Simulation summary

WTa3S2Se6 (P3m1); rVV10; unit cell volume (12 atoms): 262.0 Å³
Mn<sub>2</sub>PtNi<sub>5</sub> (#123); SevenNet-l3i5 (machine-learned potential); unit cell volume (8 atoms): 96.25 Å³
NbGa<sub>3</sub> (#139); GGA-PBE; unit cell volume (8 atoms): 129.0 Å³; volume per atom: 16.12 Å³
Cd<sub>3</sub>Zn<sub>3</sub>S<sub>4</sub>Se<sub>2</sub> (#156); MACE-MPA-0 (machine-learned potential); unit-cell volume (Z = 1): 292.9 Å³; volume per atom: 24.41 Å³
Zr<sub>2</sub>Ni<sub>2</sub>Ag (#127); r²SCAN+rVV10; unit-cell volume (Z = 2): 162.8 Å³
CaCd<sub>2</sub>Sb<sub>2</sub> (#164); PET-MAD-S 1.6 (machine-learned potential); unit cell volume (5 atoms): 144.6 Å³
ZnYSn<sub>2</sub> (#139); GGA-PBEsol; volume of the unit cell (Z = 2): 179.7 Å³
Cu<sub>2</sub>MnTiO<sub>6</sub> (#10); r²SCAN+U; cell volume V (20 atoms): 204.2 Å³
MgNbSb (#129); DFT-LDA; unit cell volume (Z = 2): 124.2 Å³
Ba<sub>2</sub>Sr<sub>2</sub>SeTe<sub>3</sub> (#65); LAK; volume of the unit cell (16 atoms): 648.8 Å³
V<sub>2</sub>Sn (#139); DFT-LDA; cell volume: 89.80 Å³; number of formula units Z: 2
La<sub>2</sub>NiAg<sub>3</sub> (#25); r2SCAN meta-GGA; conventional cell volume (6 atoms): 141.5 Å³
VSnPtS<sub>6</sub> (#8); rVV10; volume of the conventional unit cell: 367.6 Å³; number of formula units Z: 2
SrPt<sub>2</sub>As (#122); HSE06 hybrid DFT; unit cell volume (Z = 4): 426.2 Å³; volume per atom: 26.64 Å³
Ba2PdO3 (Immm); PET-MAD-S 1.6 (machine-learned potential); conventional cell volume (12 atoms): 210.0 Å³
AlIn<sub>2</sub>Se<sub>2</sub>S<sub>2</sub> (#12); GGA-PBEsol; unit cell volume: 301.5 Å³; number of formula units Z: 2; volume per atom: 21.54 Å³